Calculated properties

NiAu2Zn3 in P4/mmm by GGA-PBEsol (remark: without LO-TO splitting) -> highest zone-center phonon frequency 219 cm⁻¹
CuNCO in P21/m by r²SCAN+D3(BJ) (remark: without LO-TO splitting) -> highest zone-center phonon frequency 2291 cm⁻¹
Ta2VC3 in P-3m1 by GGA-PBEsol (remark: without LO-TO splitting) -> highest zone-center phonon frequency 679 cm⁻¹
SrYSi in I4/mmm by HSE06 hybrid DFT (remark: without LO-TO splitting) -> highest zone-center phonon frequency 261 cm⁻¹